DFT results

## Tl4Ce3NpS8 [R-3m], 237Np Mössbauer spectrum
r2SCAN+rVV10 results
isomer shift against NpAl2 (Np): 21 mm/s

## Sr2ScNpS6 [P2_1/c, No. 14], Np-237 Moessbauer spectrometry
r2SCAN results
isomer shift against NpAl2 (Np): -21 mm/s

## K2GaNpCl6 [R3, No. 146], Np-237 Moessbauer spectrometry
r2SCAN results
isomer shift against NpAl2 (Np): 29 mm/s

## Cs2BaNpF8 [I-4m2], 237Np Mössbauer spectrum
r2SCAN results
isomer shift against NpAl2 (Np): -4 mm/s

## Ca4Ce3NpN8 [R-3m], 237Np Mössbauer spectrum
r2SCAN results
isomer shift against NpAl2 (Np): -12 mm/s

## Rb2ScNpTe4 [P2/m, No. 10], Np-237 Moessbauer spectrometry
r2SCAN+rVV10 results
isomer shift against NpAl2 (Np): 23 mm/s

## NpC [R-3m], 237Np Mössbauer spectrum
r2SCAN results
isomer shift against NpAl2 (Np): -19 mm/s

## Cs2PaNpSe6 [Fm-3m, No. 225], Np-237 Moessbauer spectrometry
r2SCAN+rVV10 results
isomer shift against NpAl2 (Np): -3 mm/s

## TlNp2F8 [C2/m], 237Np Mössbauer spectrum
r2SCAN results
isomer shift against NpAl2 (Np): 15 mm/s